[r2SCAN+rVV10] BaRh4Bi12 (space group Im-3, No. 204): unscreened Drude plasma energy = 2.25 eV, lowest volume plasmon energy E_p = 13.11 eV, plasmonic quality factor −ε_1/ε_2 at 633 nm = 0.01, solar energy absorption of an opaque layer = 40 %, luminous transmittance T_lum for a 10 nm thin film = 15 %, average interband dielectric loss factor ε″ over the 800–2500 nm band = 33
[HSE06] Ti2Ru3AgAl2 (space group I-4m2, No. 119): E_f = -0.75 eV atom⁻¹
[PET-OMat-S (machine-learned potential)] full-Heusler ScCo2Sn, at a pressure of 20 GPa: lowest optical phonon frequency at Γ (imaginary shown as negative) = 223.2 cm-1
[r2SCAN] WSi (space group P2_13, No. 198): NN W–Si separation = 2.43 Å
[r2SCAN and r2SCAN+rVV10] Hf3TiS8 (space group R-3m): ε_∞ = 8.60, lattice contribution to the static dielectric constant = 43.3, index of refraction (n) = 2.93, Δn = 1.058, normal-incidence reflectance below the band gap = 0.242, electronic polarisability = 45.6 Å³ per formula unit
[r2SCAN+rVV10] monolayer GeSe on Ru(0001) (remark: the sheet didn't stay whole): unrelaxed work of separation W_sep = 2.57 J/m², height of the monolayer above the substrate surface = 2.26 Å, work function Φ of the contact = 5.16 eV, vacuum level shift on adding the 2D layer = -0.711 eV
[r2SCAN] La2Cu2In (space group Cmmm, No. 65): ratio of absorption cross-section to particle volume for a small sphere suspended in water at wavelengths of 400 to 700 nm = 22 μm²/μm³, ratio of absorption cross-section to particle volume for a small sphere suspended in water at wavelengths of 700 to 1350 nm = 6.7 μm²/μm³
[r2SCAN] LaScGe2 (space group Pnma, No. 62): interband ε_2 at 0.5 eV = 47, interband ε_2 at 0.75 eV = 26, interband ε_2 at 1 eV = 22, interband ε_2 at 1.25 eV = 18, interband ε_2 at 1.5 eV = 15, interband ε_2 at 2 eV = 14